Simulation summary

Compound; Space group; Functional; Remark; Result
tetragonal Sc₂Ru₅InB₂; P4/mbm; r²SCAN; -; "unit cell volume 276.0 Å³; number of formula units Z 2"
Ge3Si; Pmma; MACE-MPA-0 (machine-learned potential); -; "unit-cell volume 179.7 Å³; number of formula units Z 2"
K2FePu3O12; C2/m; r²SCAN; -; "cell volume 615.2 Å³; number of formula units Z 2"
monoclinic PbCd₁₆Be₇O₂₄; Pm; r2SCANh; -; "cell volume 606.2 Å³; number of atoms in the cell 48"
tetragonal SrHoFe₂O₅; P4/nmm; PBE+U; -; "unit cell volume 234.5 Å³; number of atoms in the cell 18"
monoclinic SiO₂; C2/c; MACE-MPA-0 (machine-learned potential); -; "conventional cell volume (24 atoms) 378.6 Å³; volume per atom 15.77 Å³"
Ga3Al2Sb5; I-4m2; r2SCAN+D3(BJ)+SOC; -; "unit cell volume 573.1 Å³; number of atoms in the cell 20"
tetragonal CsO₄Br; I4₁/amd; SG4; -; "conventional cell volume 505.7 Å³; number of formula units Z 4"
Cd2HgZn3O6; P3m1; LDA; -; cell volume V (Z = 1) 162.4 Å³
orthorhombic Al₃BP₃As; Pmm2; r²SCAN; -; "volume of the conventional unit cell (Z = 2) 300.2 Å³; volume per atom 18.76 Å³"
Zr6NiTe2; P-62m; LDA; -; unit cell volume (9 atoms) 181.4 Å³
trigonal LiNbO₃; -; GGA-PBEsol; -; "unit-cell volume (hexagonal axes, 30 atoms) 315.2 Å³; volume per atom 10.51 Å³"
monoclinic WTeO₅; P2/c; r2SCAN+rVV10; -; volume of the conventional unit cell (14 atoms) 199.4 Å³
rhombohedral V₂Ag₂C; R3̄m; GGA-PBEsol; -; "cell volume (hexagonal axes, Z = 3) 197.4 Å³; volume per atom 13.16 Å³"
4H-ZnS; -; PET-OMat-S+D3(BJ) (machine-learned potential); -; "conventional cell volume 155.7 Å³; number of atoms in the cell 8"
cubic ZrGe; Fm3̄m; r²SCAN; -; "volume of the conventional unit cell 163.8 Å³; number of atoms in the cell 8"
monoclinic FeGa₇Al₂₄N₃₂; Cm; r²SCAN; -; volume of the conventional unit cell (128 atoms) 1364 Å³
rhombohedral CdOsF₆; R3̄; r²SCAN; -; volume of the unit cell (hexagonal axes, Z = 3) 340.8 Å³
cubic FeIr₂Ge; Fm3̄m; SevenNet-0 (machine-learned potential); -; unit cell volume (16 atoms) 225.5 Å³
triclinic AlPTeSe₃; P1; OFR2; -; volume of the unit cell (Z = 1) 164.9 Å³
tetragonal NiTi; I4/mmm; MEAM (force field); doubtful: it relaxed to a cell whose proportions differ from the given one's by over 8%; "unit cell volume 431.8 Å³; number of formula units Z 16; volume per atom 13.49 Å³"
monoclinic Y₄Ga₂SnGe₃; Cm; GGA-PBEsol; -; "unit cell volume (20 atoms) 436.8 Å³; volume per atom 21.84 Å³"
monoclinic Cd₄ZnHgSe₅Te; Cm; Stillinger-Weber (force field); -; "volume of the unit cell 667.0 Å³; number of formula units Z 2; volume per atom 27.79 Å³"
trigonal In₃AsSb₂; P3m1; GGA-PBEsol; -; unit-cell volume (Z = 1) 194.9 Å³